First-principles data

We ran r2SCAN+rVV10 on O₁₂ReSc₆ (R3̄, No. 148) (remark: the magnetic order is undecided) and found that its net magnetization is 0.05 μB/atom.